1. TaNb5Te4 in No. 123: r2SCAN+rVV10 net magnetic moment μ 0.00 μB per atom
2. Sr2ZrO3 in Immm: r2SCAN meta-GGA net magnetic moment μ 0.00 μB per atom
3. Li2CuBr4 in No. 12: r2SCAN meta-GGA crystal density 4.07 g/cm3, signed distance to the hull of all other phases (positive above) 19 meV per atom, cohesive energy 2.93 eV atom⁻¹
4. NiCuAl2 in R3m: DFT-LDA DOS within ~0.2 eV of EF 0.431 states/eV per atom
5. CaGaSi in No. 187: isotropic Eliashberg theory in r2SCAN r2SCAN superconducting transition temperature from isotropic Eliashberg theory 7.6 K
6. KFe3S6 in No. 140: r2SCAN meta-GGA largest atom-resolved magnetic moment 2.90 μ_B, magnetization 0.00 T, magnitude of the spin polarization at the Fermi level 0.0 %, energy of the lowest non-ferromagnetic order relative to the ferromagnetic state -193 meV per magnetic atom
7. beryllium (Be) in No. 194, -1.5% equibiaxial strain in (10-10): GGA-PBEsol DOS within ~0.2 eV of EF 0.060 states/eV per atom, polarization-averaged intraband plasma energy 5.774 eV, mean ρ0 × λ over crystal directions 18.70 10⁻¹⁶ Ω m², strain energy 3.979 meV per atom, mean biaxial stress (tension positive) -5.457 GPa
8. Sr2MnO3F in No. 129: r2SCAN+U volume 13.8 Å³/atom
9. NiMnF6 in No. 148: GGA-PBE crystal density 3.89 g/cm3, signed distance to the hull of all other phases (positive above) -62 meV per atom, cohesive energy 4.07 eV atom⁻¹
10. δ-molybdenum mononitride in No. 186, +2.25% axial strain along [0001] at fixed cross-section: GGA-PBE (remark: doubtful) strain energy 10.78 meV per atom
11. Hf2Ti3S2 in No. 12, double counting: fixed, kelvin: 600: PBEsol+DMFT at 600 K with a fixed double counting proportion of states on the magnetic ions at the poorer edge of the DMFT band gap, defined as 0 if the gap is absent or set by a broad band 0.0 %
12. LuBN2 in No. 166: GGA-PBE volume 13.5 Å³/atom